First-principles data

Calculations on Tl3SbS3 [R3m] with PBEsol yield a unit cell volume (hexagonal axes) of 561.2 Å³, a number of atoms in the cell of 21 and a volume per atom of 26.73 Å³.
With r²SCAN+U+rVV10, we obtain for Bi3Mn4O12(NO3) [P312] a conventional cell volume of 277.8 Å³ and a number of atoms in the cell of 23.